According to r2SCAN, the Hf–Sc antisite pair in Hf1 N5 Sc4 (space group Immm, #71) (charge: 0) has a formation energy of a close antisite pair of -0.14 eV.
According to r2SCAN, the Al–Ga antisite pair in ordered Ga0.25Al1.75O3 (space group R-3, #148) (charge: 0) has a formation energy of a close antisite pair of 0.00 eV.
According to r2SCAN, the Au–Ga antisite pair in Au1 Ga2 (space group Fm-3m, #225) (charge: 0) has a formation energy of a close antisite pair of 0.88 eV.
At the r2SCAN level, Mg and Zn on each other's sites in MgZn3O4 (space group Pmn21) (charge: 0) shows a formation energy of a close antisite pair of 0.02 eV.